Computed values

formula	space group	case	functional	remark	result
In3PtPu3Ge2	P-62m, hexagonal	-	DFT (r2SCAN)	-	atomic volume 23.0 Å³ per atom
Ga3Ru4Mo	I4/mmm, tetragonal	-	DFT (r2SCAN)	-	color coordinate L* 79; CIE a* -2; b* -2; chroma in the CIE L*a*b* colour space 3
Cr2.5V2.5Si3	I4/mcm, tetragonal	random-alloy phase	DFT (r2SCAN)	-	average sphere-integrated spin moment magnitude per V atom 0.60 μB; average sphere-integrated spin moment magnitude per Cr atom 1.82 μB
TiZn2Si	P4/mmm	-	MACE-MPA-0 (machine-learned potential)	without LO-TO splitting	highest Γ-point phonon frequency 300 cm-1
Mn2TaB4	Immm, orthorhombic	-	DFT (PBEsol)	-	lattice parameter a 3.017 Å; b lattice parameter 3.119 Å; c 12.77 Å
Cu2AsS3	Cmc21, orthorhombic	-	DFT (r2SCAN)	-	second-order elastic constant C44 9.6 GPa; second-order elastic constant C55 25.9 GPa; second-order elastic constant C66 7.3 GPa
CoTe2	P-3m1	-	r2SCAN+rVV10	-	spectral position of the reflectivity minimum 720 nm; dip reflectivity R_dip 49 %
WTiAgO6	C2/c, monoclinic	-	DFT (r2SCAN)	-	electric field gradient V_zz at W 16.4 ×10²¹ V/m²; quadrupole asymmetry parameter for tungsten 0.90
Pd4LaCaGe2	P-6m2, hexagonal	-	DFT (r2SCAN)	-	formation energy per atom -0.76 eV atom⁻¹
AuSr2P	R3m, rhombohedral	-	r2SCAN+rVV10	-	energy above the hull (EAH) 128 meV atom⁻¹; cohesive energy per atom 3.78 eV atom⁻¹; theoretical density 5.37 g/cm^3; formation enthalpy with spin-orbit coupling -0.939 eV atom⁻¹
CoFe7N2	I4/mmm, tetragonal	-	rev-vdW-DF2	-	net spin moment 1.78 Bohr magnetons per atom
La2PtSi2	C2/m	-	DFT (r2SCAN)	-	color coordinate L* 73; CIE a* 2; b* 4; chroma in the CIE L*a*b* colour space 4
Ga2Ni9Ge	P4/mmm, tetragonal	-	DFT (r2SCAN)	-	unscreened Drude plasma frequency ħω_p 2.87 eV; smallest principal Drude plasma energy ħω_p 2.66 eV; position of the lowest plasmon resonance 18.14 eV; localised surface plasmon Q factor (−ε_1/ε_2) for 633 nm light 0.50; absorptance averaged over the solar spectrum in the opaque limit 32 %; T_lum (film thickness 10 nm) 18 %
ZnAu2O4	I41/a	-	r2SCAN+SOC	-	thermoelectric power of the undoped crystal at 900 K 622 μV K⁻¹
Cu4TlS3	P4/mmm, tetragonal	(001) surface plane	DFT (r2SCAN)	-	work function 3.62 eV
SnAu6Ca	P-1, triclinic	-	DFT (r2SCAN)	-	D(E_F) 0.33 per eV per atom